* InSiTe$_3$ (No. 148), light: sun, lifetime: 1, gap: HSE06, bands: semilocal: a photovoltaic cell's simulation (drift-diffusion, with HSE06's gap and AMSET on r2SCAN's bands) η$_{cell}$ under solar irradiation 10.2 %, open-circuit voltage under solar illumination 0.49 V, short-circuit current per unit incident power under solar illumination 294 mA/W, FF (solar illumination) 71 %